Simulation summary

Q: What does r²SCAN give for Sr2Cu3AgGe4 (P-4m2)?
A: The energy above hull is 63 meV/atom, the cohesive energy is 3.70 eV/atom, the states at Fermi level is 0.39 per eV per atom, the unenhanced Sommerfeld coefficient is 9.2 mJ/(mol K²) and the density is 6.62 g/cm³.

Q: What does r²SCAN give for tetragonal LaNi2GaGe (lanthanum nickel gallium germanide) (P4/nmm)?
A: The energy above hull is 0.0 meV/atom, the cohesive energy is 4.65 eV/atom, the states at Fermi level is 0.80 per eV per atom, the unenhanced Sommerfeld coefficient is 9.45 mJ/(mol K²) and the density is 7.71 g/cm³.

Q: What does r²SCAN give for triclinic Co2Ba2Ge2C (P-1)?
A: The energy above hull is 120 meV/atom, the cohesive energy is 4.42 eV/atom, the states at Fermi level is 0.46 per eV per atom, the unenhanced Sommerfeld coefficient is 7.63 mJ/(mol K²) and the density is 6.02 g/cm³.

Q: What does PBEsol+DMFT give for Ni2Cu2Al3 (I4mm)?
A: The electronic heat capacity coefficient γ is 5.537 mJ/(mol K²).

Task: estimate the r2SCAN+U, quasi-harmonic to first order, at constant pressure, with the electrons' part, if any result for rhombohedral NiHfF6 (nickel hafnium fluoride) (R-3).
Answer: heat capacity at constant pressure at 300 K by r2SCAN+U 170.4 J/(mol K)

Task: estimate the PBEsol+DMFT result for orthorhombic intermetallic RuIr3 (Pmmm).
Answer: electronic heat capacity coefficient γ 8.964 mJ/(mol K²)

Q: What does r2SCAN, quasi-harmonic to first order, at constant pressure, with the electrons' part, if any give for Ta2Co6B (Fm-3m)?
A: The heat capacity at constant pressure at 300 K by r2SCAN is 200.7 J/(mol K).

Task: estimate the r²SCAN result for Sr4NiRh2C5 (C2/m).
Answer: energy above hull 17 meV/atom, cohesive energy 5.29 eV/atom, states at Fermi level 0.39 per eV per atom, unenhanced Sommerfeld coefficient 11.2 mJ/(mol K²) and density 5.03 g/cm³

Task: estimate the r²SCAN result for monoclinic intermetallic Fe3Pt7 (C2/m).
Answer: energy above hull 39 meV/atom, cohesive energy 5.64 eV/atom, states at Fermi level 0.54 per eV per atom, unenhanced Sommerfeld coefficient 12.8 mJ/(mol K²), density 17.46 g/cm³ and formation energy with spin-orbit coupling -0.251 eV/atom

Task: estimate the r²SCAN result for rhombohedral Fe4Co8Ga3Ge (iron cobalt gallium germanide) (R-3m).
Answer: energy above hull 0.0 meV/atom, cohesive energy 4.55 eV/atom, states at Fermi level 0.26 per eV per atom, unenhanced Sommerfeld coefficient 9.6 mJ/(mol K²) and density 8.87 g/cm³

Q: What does r²SCAN give for tetragonal intermetallic YScIn (I4mm)?
A: The energy above hull is 99 meV/atom, the cohesive energy is 3.92 eV/atom, the states at Fermi level is 0.51 per eV per atom, the unenhanced Sommerfeld coefficient is 3.63 mJ/(mol K²) and the density is 5.27 g/cm³.

Task: estimate the r²SCAN result for monoclinic TiIrP (titanium iridium phosphide) (P21/m).
Answer: energy above hull 23 meV/atom, cohesive energy 6.17 eV/atom, states at Fermi level 0.35 per eV per atom, unenhanced Sommerfeld coefficient 2.49 mJ/(mol K²), density 10.79 g/cm³ and formation energy with spin-orbit coupling -1.096 eV/atom

Q: What does PBEsol+DMFT give for B2 RuV (Pm-3m) (8 GPa)?
A: The electronic heat capacity coefficient γ is 9.428 mJ/(mol K²).

Task: estimate the r²SCAN result for Ag2HgSiSe2S2 (Fmm2).
Answer: vibrational entropy (50 K) 77.6 J/(mol K), vibrational entropy (100 K) 150.4 J/(mol K), vibrational entropy (200 K) 255.2 J/(mol K), vibrational entropy (298 K) 326.4 J/(mol K), vibrational entropy (600 K) 460.0 J/(mol K) and vibrational entropy (1000 K) 560.0 J/(mol K)

Task: estimate the r2SCAN+rVV10 result for orthorhombic Ba4Te3S (Pmmm).
Answer: vibrational entropy (50 K) 76.0 J/(mol K), vibrational entropy (100 K) 178.4 J/(mol K), vibrational entropy (200 K) 305.6 J/(mol K), vibrational entropy (298 K) 383.2 J/(mol K), vibrational entropy (600 K) 520.8 J/(mol K) and vibrational entropy (1000 K) 622.4 J/(mol K)

Task: estimate the r2SCAN+U result for monoclinic Ca3ErTi4O12 (calcium erbium titanium oxide) (Pm).
Answer: energy above hull 0.0 meV/atom, states at Fermi level 0.16 per eV per atom, unenhanced Sommerfeld coefficient 7.6 mJ/(mol K²), density 4.98 g/cm³ and net moment without 4f moments 1 μB per formula unit

Task: estimate the r²SCAN result for monoclinic Cr2Mn4Al3C3 (chromium manganese aluminum carbide) (C2/c).
Answer: energy above hull 13 meV/atom, cohesive energy 4.63 eV/atom, states at Fermi level 0.36 per eV per atom, unenhanced Sommerfeld coefficient 10.1 mJ/(mol K²) and density 5.19 g/cm³

Task: estimate the r2SCAN+U result for tetragonal MnHfSnO6 (manganese hafnium tin oxide) (P42nm).
Answer: vibrational entropy (50 K) 8.1 J/(mol K), vibrational entropy (100 K) 34.2 J/(mol K), vibrational entropy (200 K) 97.2 J/(mol K), vibrational entropy (298 K) 155.7 J/(mol K), vibrational entropy (600 K) 288.0 J/(mol K) and vibrational entropy (1000 K) 396.9 J/(mol K)

Task: estimate the r²SCAN result for hexagonal intermetallic MnNi6Sn (P-6m2).
Answer: energy above hull 58 meV/atom, cohesive energy 4.41 eV/atom, states at Fermi level 0.84 per eV per atom, unenhanced Sommerfeld coefficient 15.84 mJ/(mol K²), density 9.10 g/cm³ and formation energy with spin-orbit coupling -0.110 eV/atom

Q: What does r²SCAN give for Pt5InGe (P4/mmm)?
A: The energy above hull is 0.0 meV/atom, the cohesive energy is 5.41 eV/atom, the states at Fermi level is 0.43 per eV per atom, the unenhanced Sommerfeld coefficient is 7.00 mJ/(mol K²), the density is 16.88 g/cm³ and the formation energy with spin-orbit coupling is -0.408 eV/atom.

Q: What does r²SCAN give for monoclinic intermetallic La5Ga5Al2 (C2/m)?
A: The energy above hull is 84 meV/atom, the cohesive energy is 4.03 eV/atom, the states at Fermi level is 0.58 per eV per atom, the unenhanced Sommerfeld coefficient is 16.3 mJ/(mol K²) and the density is 5.81 g/cm³.

Q: What does r²SCAN give for La2YInO6 (P21/c)?
A: The isochoric heat capacity (50 K) is 43 J/(mol K), the isochoric heat capacity (100 K) is 103 J/(mol K), the isochoric heat capacity (200 K) is 177 J/(mol K), the isochoric heat capacity (298 K) is 209 J/(mol K), the isochoric heat capacity (600 K) is 238 J/(mol K) and the isochoric heat capacity (1000 K) is 245 J/(mol K).

Task: estimate the r²SCAN result for orthorhombic intermetallic Y11Fe4Ga9 (Cmmm).
Answer: energy above hull 183 meV/atom, cohesive energy 4.14 eV/atom, states at Fermi level 0.45 per eV per atom, unenhanced Sommerfeld coefficient 25.4 mJ/(mol K²) and density 5.92 g/cm³

Task: estimate the r²SCAN result for orthorhombic intermetallic Mg8GaAl2 (Immm).
Answer: energy above hull 44 meV/atom, cohesive energy 2.16 eV/atom, states at Fermi level 0.34 per eV per atom, unenhanced Sommerfeld coefficient 8.8 mJ/(mol K²) and density 2.30 g/cm³

Q: What does r²SCAN give for rhombohedral Cu2NiCr3Se8 (copper nickel chromium selenide) (R-3m)?
A: The energy above hull is 13 meV/atom, the cohesive energy is 3.68 eV/atom, the states at Fermi level is 0.31 per eV per atom, the unenhanced Sommerfeld coefficient is 10.1 mJ/(mol K²) and the density is 5.91 g/cm³.

In the lab, SeO2 (tetragonal, P42/mbc) shows a standard entropy of 67 J/(mol K).
Task: estimate the r2SCAN+rVV10 result for γ-SeO2 (Pmc21).
Answer: vibrational entropy (50 K) 7.8 J/(mol K), vibrational entropy (100 K) 21.9 J/(mol K), vibrational entropy (200 K) 48.0 J/(mol K), vibrational entropy (298 K) 68.7 J/(mol K), vibrational entropy (600 K) 112.8 J/(mol K) and vibrational entropy (1000 K) 148.8 J/(mol K)

Task: estimate the PBEsol+DMFT result for tetragonal intermetallic Co5CuGa4 (P4/mmm).
Answer: electronic heat capacity coefficient γ 19.92 mJ/(mol K²)

Task: estimate the r²SCAN result for Pd12In3Ge (P4/mmm).
Answer: energy above hull 47 meV/atom, cohesive energy 4.21 eV/atom, states at Fermi level 0.67 per eV per atom, unenhanced Sommerfeld coefficient 25.4 mJ/(mol K²) and density 11.21 g/cm³

Task: estimate the r²SCAN result for α-RuP4.
Answer: vibrational entropy (50 K) 2.5 J/(mol K), vibrational entropy (100 K) 16.0 J/(mol K), vibrational entropy (200 K) 56.0 J/(mol K), vibrational entropy (298 K) 92.5 J/(mol K), vibrational entropy (600 K) 170.0 J/(mol K) and vibrational entropy (1000 K) 231.0 J/(mol K)

Q: What does r2SCAN+rVV10, quasi-harmonic to first order, at constant pressure, with the electrons' part, if any give for tetragonal ZnBeGe2As4 (I-42m)?
A: The heat capacity at constant pressure at 300 K by r2SCAN is 179.2 J/(mol K).

Task: estimate the r²SCAN result for Ca2Cu2In (Cmmm).
Answer: energy above hull 45 meV/atom, cohesive energy 3.14 eV/atom, states at Fermi level 0.56 per eV per atom, unenhanced Sommerfeld coefficient 6.55 mJ/(mol K²) and density 4.75 g/cm³

Q: What does r2SCAN+rVV10 give for amorphous Si86Mg14 oxide (remark: a learned potential made the glass)?
A: The vibrational entropy at 300 K is 1.73 k_B per atom and the zero-point energy is 101 meV/atom.